Within diffusion Monte Carlo on cohesion (with LDA's fixed nodes), Ca₂ZnN₂ in #139 is found to have a DMC cohesive energy of 3.52 eV per atom. Within HSE, KMgTiBr₆ in #9 is found to have a calculated VBM–CBM gap of 2.65 eV. Within r²SCAN shifted to the HSE06 gap, CrCmS₃ in #62 is found to have an a-axis refractive index at 589 nm of 3.90, a refractive index at 589 nm for light polarized along b of 3.97 and a refractive index along the c axis at 589 nm of 3.69. Within LDA, SrCaNBr in #164 is found to have a volume per atom of 21.0 A^3/atom. Within r²SCAN with HSE06 band edges, an oxygen self-interstitial (Oᵢ) in potassium triniobate in #63 (Δμ at the growth limit of lowest defect ΔHf) is found to have a ΔEf(q = +3) with the Fermi energy at the VBM of -1.40 eV, a ΔEf(q = 0) with the Fermi energy at the VBM of 1.54 eV, a ΔEf(q = -1) with the Fermi energy at the VBM of 4.94 eV and a ΔEf(q = -2) with the Fermi energy at the VBM of 7.03 eV. Oxygen on the nitrogen site (ON) (next to 1 Y and 5 Zr) in YZr₂N₃ in #139 (1 of 15 replaced) was studied in r²SCAN+rVV10, where its N(E) within ~0.4 eV of EF equals 0.255 states/eV per atom. Within AFQMC on cohesion (with the RPA's size correction), gallium(III) arsenate in #20 is found to have a cohesive energy from auxiliary-field quantum Monte Carlo of 4.516 eV per atom and a relative correlation contribution to the cohesive energy of 45 %. Cs₂VW₃O₁₂ in #166 was studied in r²SCAN+U, where its volume per atom equals 14.9 A^3/atom.